Calculated properties

At the r²SCAN+rVV10 with HSE06 band edges level, Sb incorporated on the Mo sublattice (Sb_Mo) in molybdite (molybdenum(VI) oxide) shows a ZPL position for hole capture by a center of charge -1 of 2.04 eV, a reorganization energy for hole capture by the q = -1 defect of 0.95 eV, a mean phonon energy ħω for hole capture at q = -1 of 63 meV, a Huang–Rhys factor S (lower bound, hole capture, q = -1) of 15.0, a classical barrier for nonradiative hole capture in charge state -1 of 0.32 eV and an Eem (radiative h⁺ capture, initial charge -1) of 1.10 eV.
According to r²SCAN+rVV10 with HSE06 band edges, Mn incorporated on the Sc sublattice (Mn_Sc) in Sc2TeSe2 (#71) has a zero-phonon energy for electron capture at a centre of charge 0 of 1.11 eV, a relaxation energy for electron capture in charge state 0 of 0.31 eV, a mean phonon energy of the q → q − 1 electron-capture transition with q = 0 of 20 meV and a PL band maximum ħω_max for radiative capture of a CBM electron in charge state 0 of 0.80 eV.